{"formula": "ScMnPdPt", "sg": "F-43m, #216", "xc": "r²SCAN", "real dielectric function ε1(633 nm)": -4.5, "ε″(633 nm)": 8.1}
{"formula": "crystalline Mo3V/amorphous Al2O3 stack, interfacial oxygen 4.5 nm⁻²", "xc": "r²SCAN", "remark": "a learned potential made the glass; this method failed its lab check", "effective work function [eV]": 4.209}
{"formula": "Zn2FeWO6", "sg": "P21/c, #14", "xc": "r2SCAN+U", "CBM effective mass [mₑ]": 1.70}
{"formula": "PdGeSe4", "sg": "P2/m, #10", "xc": "rVV10", "K0 [GPa]": 40}
{"formula": "Li2SnSe3", "sg": "Cc, #9", "case": "point defect F_Se, lattice site 4a (0.29 0.42 0.9), growth environment most favourable for its incorporation", "xc": "r2SCAN+rVV10 with HSE06 band edges", "formation energy at the VBM for charge state +1 [eV]": 0.49, "formation energy at the VBM for charge state 0 [eV]": 1.26, "formation energy at the VBM for charge state -1 [eV]": 2.55}
{"formula": "SrZn(CN2)2", "sg": "Cmcm, #63", "xc": "r²SCAN", "Zn 3d PDOS per atom integrated over occupied states": 9.9, "Zn 3d-band center vs. VBM (occupied states) [eV]": -5.55, "C 2p PDOS per atom integrated over occupied states": 1.9, "C 2p-band center vs. VBM (occupied states) [eV]": -4.91, "N 2p PDOS per atom integrated over occupied states": 4.2, "N 2p-band center vs. VBM (occupied states) [eV]": -3.56}
{"formula": "MgFe2B6", "sg": "Immm, #71", "xc": "r²SCAN", "worst-axis ρ0λ [×10⁻¹⁶ Ω m²]": 64.4}
{"formula": "Ba2Rh3", "sg": "Fdd2, #43", "xc": "r²SCAN", "worst-axis ρ0λ [×10⁻¹⁶ Ω m²]": 58.9, "current spin polarisation P [%]": 9}